Ca3Fe5O16Sn3 (Pm, No. 6)
functional: r2SCAN+U
mean Bader effective charge Q_B of Ca: 1.57 e
mean Bader effective charge Q_B of Fe: 1.83 e
mean Bader effective charge Q_B of Sn: 2.52 e
mean Bader effective charge Q_B of O: -1.34 e

La3NiSr (Pm-3m, No. 221)
functional: r2SCAN
mean Bader effective charge Q_B of Sr: 0.84 e
mean Bader effective charge Q_B of La: 0.35 e
mean Bader effective charge Q_B of Ni: -1.90 e

HgIMnO6 (C2, No. 5)
functional: r2SCAN
mean Bader effective charge Q_B of Hg: 1.26 e
mean Bader effective charge Q_B of Mn: 1.84 e
mean Bader effective charge Q_B of I: 3.56 e
mean Bader effective charge Q_B of O: -1.11 e

cesium hexafluorotitanate (P-3m1, No. 164)
functional: r2SCAN
mean Bader effective charge Q_B of Cs: 0.94 e
mean Bader effective charge Q_B of Ti: 2.53 e
mean Bader effective charge Q_B of F: -0.74 e

Ca6Ga2Bi (Immm)
functional: r2SCAN
mean Bader effective charge Q_B of Ca: 1.19 e
mean Bader effective charge Q_B of Ga: -2.30 e
mean Bader effective charge Q_B of Bi: -2.17 e

As4Cs2Mg3Sn (Cm, No. 8)
functional: r2SCAN+rVV10
mean Bader effective charge Q_B of Cs: 0.73 e
mean Bader effective charge Q_B of Mg: 1.58 e
mean Bader effective charge Q_B of Sn: 0.69 e
mean Bader effective charge Q_B of As: -1.73 e

Pd3Si (I-4, No. 82)
functional: r2SCAN
mean Bader effective charge Q_B of Pd: -0.29 e
mean Bader effective charge Q_B of Si: 0.88 e

Co3Fe4 (R3m, No. 160)
functional: r2SCAN
mean Bader effective charge Q_B of Fe: 0.13 e
mean Bader effective charge Q_B of Co: -0.17 e

Ca2O6ScTa (P21/m, No. 11)
functional: r2SCAN
mean Bader effective charge Q_B of Ca: 1.60 e
mean Bader effective charge Q_B of Sc: 2.10 e
mean Bader effective charge Q_B of Ta: 2.99 e
mean Bader effective charge Q_B of O: -1.38 e

CoO4PbRb2 (I-4, No. 82)
functional: r2SCAN+U
mean Bader effective charge Q_B of Rb: 0.84 e
mean Bader effective charge Q_B of Pb: 1.81 e
mean Bader effective charge Q_B of Co: 1.34 e
mean Bader effective charge Q_B of O: -1.21 e

Sr2GeSb2 (P21/c)
functional: r2SCAN+rVV10
mean Bader effective charge Q_B of Sr: 1.40 e
mean Bader effective charge Q_B of Ge: -0.33 e
mean Bader effective charge Q_B of Sb: -1.24 e

GdSbSc (P4/nmm, No. 129)
functional: r2SCAN+rVV10
mean Bader effective charge Q_B of Gd: 1.27 e
mean Bader effective charge Q_B of Sc: 0.91 e
mean Bader effective charge Q_B of Sb: -2.13 e

Ca2O20PoSi8 (I422, No. 97)
functional: r2SCAN
mean Bader effective charge Q_B of Ca: 1.64 e
mean Bader effective charge Q_B of Si: 3.35 e
mean Bader effective charge Q_B of Po: 2.74 e
mean Bader effective charge Q_B of O: -1.64 e

Al2TaTi3 (P-3m1, No. 164)
functional: r2SCAN
mean Bader effective charge Q_B of Ti: 0.90 e
mean Bader effective charge Q_B of Ta: -0.79 e
mean Bader effective charge Q_B of Al: -0.95 e

GaMnPt (P-6m2, No. 187)
functional: r2SCAN
mean Bader effective charge Q_B of Mn: 0.90 e
mean Bader effective charge Q_B of Pt: -1.20 e
mean Bader effective charge Q_B of Ga: 0.30 e

Ba3Mg4Zn4 (Immm, No. 71)
functional: r2SCAN
mean Bader effective charge Q_B of Ba: 1.05 e
mean Bader effective charge Q_B of Mg: 1.06 e
mean Bader effective charge Q_B of Zn: -1.85 e

Cr4Rh5Ir4 (I4/m)
functional: r2SCAN
mean Bader effective charge Q_B of Cr: 0.98 e
mean Bader effective charge Q_B of Rh: -0.35 e
mean Bader effective charge Q_B of Ir: -0.53 e

Ni7InP2 (I4/mmm)
functional: r2SCAN
mean Bader effective charge Q_B of Ni: 0.03 e
mean Bader effective charge Q_B of In: 0.52 e
mean Bader effective charge Q_B of P: -0.37 e

La7P5S (Cmcm, No. 63)
functional: r2SCAN+rVV10
mean Bader effective charge Q_B of La: 1.50 e
mean Bader effective charge Q_B of P: -1.80 e
mean Bader effective charge Q_B of S: -1.53 e

AgH2I3 (P-1)
functional: r2SCAN+rVV10
mean Bader effective charge Q_B of Ag: 0.32 e
mean Bader effective charge Q_B of H: 0.04 e
mean Bader effective charge Q_B of I: -0.13 e

Ni2PtSn (P4/mmm, No. 123)
functional: r2SCAN
mean Bader effective charge Q_B of Ni: 0.02 e
mean Bader effective charge Q_B of Pt: -0.89 e
mean Bader effective charge Q_B of Sn: 0.84 e

Br7Cs4U (C2/m, No. 12)
functional: r2SCAN+U
mean Bader effective charge Q_B of Cs: 0.86 e
mean Bader effective charge Q_B of U: 2.00 e
mean Bader effective charge Q_B of Br: -0.78 e